DFT results

- NbW3S4Se4 (space group Imm2): PBEsol+DMFT electronic specific heat coefficient 9.02 mJ/(mol K²)
- Nb₄Pd (space group C2/m, no. 12): r²SCAN ΔE_hull 70 meV/atom, E_coh per atom 6.05 eV per atom, total density of states (TDOS) at E_F 0.86 per eV per atom, unenhanced Sommerfeld coefficient γ 10.20 mJ/(mol K²), ρ 9.19 g cm⁻³
- VTa₂Nb₂ (space group P-1, no. 2): PBEsol+DMFT electronic specific heat coefficient 20.490 mJ/(mol K²)
- YNiPb (space group Pnma, no. 62): r²SCAN heat capacity C_v at 50 K 33.0 J/(mol K), heat capacity C_v at 100 K 57.9 J/(mol K), heat capacity C_v at 200 K 69.9 J/(mol K), heat capacity C_v at 298 K 72.6 J/(mol K), heat capacity C_v at 600 K 74.1 J/(mol K), heat capacity C_v at 1000 K 74.7 J/(mol K)
- Y₃Co₂Ni₇ (space group R-3m, no. 166): r²SCAN ΔE_hull 31 meV/atom, E_coh per atom 4.81 eV per atom, total density of states (TDOS) at E_F 0.72 per eV per atom, unenhanced Sommerfeld coefficient γ 20.5 mJ/(mol K²), ρ 7.72 g cm⁻³
- SrNi₂Ge₂ (space group P4/nmm, no. 129): r²SCAN ΔE_hull 40 meV/atom, E_coh per atom 4.25 eV per atom, total density of states (TDOS) at E_F 0.53 per eV per atom, unenhanced Sommerfeld coefficient γ 6.20 mJ/(mol K²), ρ 6.75 g cm⁻³
- FeAlAm₃S₇ (space group P6₃, no. 173): r²SCAN ΔE_hull 12 meV/atom, E_coh per atom 4.60 eV per atom, total density of states (TDOS) at E_F 0.63 per eV per atom, unenhanced Sommerfeld coefficient γ 17.9 mJ/(mol K²), ρ 6.59 g cm⁻³, formation enthalpy with spin-orbit coupling -1.642 eV per atom
- TiCo (space group Pm-3m, no. 221), -1% biaxial strain in the (110) plane: PBEsol+DMFT electronic specific heat coefficient 9.400 mJ/(mol K²)
- FeCo₃Al₄ (space group P4/mmm, no. 123): r²SCAN phonon entropy S_ph(50 K) 4.0 J/(mol K), phonon entropy S_ph(100 K) 29.6 J/(mol K), phonon entropy S_ph(200 K) 104.8 J/(mol K), phonon entropy S_ph(298 K) 168.0 J/(mol K), phonon entropy S_ph(600 K) 296.0 J/(mol K), phonon entropy S_ph(1000 K) 396.0 J/(mol K)
- Ba₂RhPdZn₆ (space group Fm-3m, no. 225): r²SCAN ΔE_hull 38 meV/atom, E_coh per atom 2.62 eV per atom, total density of states (TDOS) at E_F 0.31 per eV per atom, unenhanced Sommerfeld coefficient γ 7.4 mJ/(mol K²), ρ 6.28 g cm⁻³
- amorphous Ge28Te60Se12: r²SCAN+rVV10 (remark: a learned potential made the glass) S_vib(300 K) 5.57 k_B per atom, zero-point energy per atom 21.4 meV/atom
- Ir₃Co₄ (space group R3m, no. 160): PBEsol+DMFT electronic specific heat coefficient 72.52 mJ/(mol K²)
- LaGaGe₂ (space group P-3m1, no. 164): r²SCAN ΔE_hull 64 meV/atom, E_coh per atom 4.21 eV per atom, total density of states (TDOS) at E_F 0.53 per eV per atom, unenhanced Sommerfeld coefficient γ 4.96 mJ/(mol K²), ρ 6.33 g cm⁻³
- Mn₃PdS₆ (space group R-3, no. 148): r²SCAN ΔE_hull 57 meV/atom, E_coh per atom 3.88 eV per atom, total density of states (TDOS) at E_F 0.23 per eV per atom, unenhanced Sommerfeld coefficient γ 5.4 mJ/(mol K²), ρ 4.28 g cm⁻³
- LiErS2 (space group R-3m): r²SCAN heat capacity C_v at 50 K 21.6 J/(mol K), heat capacity C_v at 100 K 55.2 J/(mol K), heat capacity C_v at 200 K 84.0 J/(mol K), heat capacity C_v at 298 K 92.0 J/(mol K), heat capacity C_v at 600 K 97.6 J/(mol K), heat capacity C_v at 1000 K 99.2 J/(mol K)
- Ni3AuC (space group Pm-3m): r²SCAN ΔE_hull 114 meV/atom, E_coh per atom 4.89 eV per atom, total density of states (TDOS) at E_F 0.50 per eV per atom, unenhanced Sommerfeld coefficient γ 5.90 mJ/(mol K²), ρ 11.56 g cm⁻³, formation enthalpy with spin-orbit coupling 0.109 eV per atom
- Sr₂Pt₄ZnAs₃ (space group P-4m2, no. 115): r²SCAN ΔE_hull 95 meV/atom, E_coh per atom 4.48 eV per atom, total density of states (TDOS) at E_F 0.43 per eV per atom, unenhanced Sommerfeld coefficient γ 10.1 mJ/(mol K²), ρ 10.47 g cm⁻³, formation enthalpy with spin-orbit coupling -0.816 eV per atom
- SrCoNiP₂ (space group I-4m2, no. 119): r²SCAN ΔE_hull 6 meV/atom, E_coh per atom 4.44 eV per atom, total density of states (TDOS) at E_F 0.46 per eV per atom, unenhanced Sommerfeld coefficient γ 5.40 mJ/(mol K²), ρ 5.33 g cm⁻³
- MgB2C6 (space group P21/c): r²SCAN, harmonic, at constant volume C_v (r2SCAN, harmonic, T = 298 K) 95.4 J/(mol K)
- Ti₂PbC (space group P6₃/mmc, no. 194): r²SCAN, harmonic, at constant volume C_v (r2SCAN, harmonic, T = 298 K) 82.8 J/(mol K)
- CaBi2MnO6 (space group R3): r²SCAN+U heat capacity C_v at 50 K 43 J/(mol K), heat capacity C_v at 100 K 93 J/(mol K), heat capacity C_v at 200 K 166 J/(mol K), heat capacity C_v at 298 K 202 J/(mol K), heat capacity C_v at 600 K 236 J/(mol K), heat capacity C_v at 1000 K 244 J/(mol K)
- FeCo6 (space group C2/m): r²SCAN, harmonic, at constant volume C_v (r2SCAN, harmonic, T = 298 K) 159.6 J/(mol K)
- Sc₃Ag₂Zn (space group P-3m1, no. 164): r²SCAN ΔE_hull 7 meV/atom, E_coh per atom 3.52 eV per atom, total density of states (TDOS) at E_F 0.66 per eV per atom, unenhanced Sommerfeld coefficient γ 9.30 mJ/(mol K²), ρ 5.91 g cm⁻³
- Cu₂SiTe₂Se (space group Cmc2₁, no. 36): r²SCAN, harmonic r2SCAN ratio of the top to the bottom of the first phonon gap (1 if gapless) 1.42, vibrational zero-point energy at the r²SCAN level 29.1 meV/atom, r²SCAN-calculated S_vib at 298 K 223.2 J/(mol K)